DFT results

Crystal, Space group, Method, Remark, Result
amorphous Ti₀.₅₉Ta₀.₃₃Ni₀.₀₈ alloy, -, r2SCAN, a learned potential made the glass; some cells are partly ordered, harmonic heat capacity at 500 K 0.263 J/(g K); harmonic heat capacity at 600 K 0.265 J/(g K)
Mn₃Fe₈Si₅, "Pm3̄m, no. 221", r2SCAN, -, formation enthalpy -0.2 eV atom⁻¹
K₂NaGdCl₆, "Fm3̄m, no. 225", r²SCAN+rVV10, -, total magnetic moment per atom 0.7 μB/atom
Nd₂Rh₂In, "P4/mbm, no. 127", r2SCAN, "metallic, and in good metals electrons carry most of the heat", bulk-to-shear modulus ratio 3.18; vl 3.86 km/s; transverse sound velocity 1.82 km/s; mean sound speed 2.05 km/s; Debye temp. 215 K; κ_min 0.52 W m-1 K-1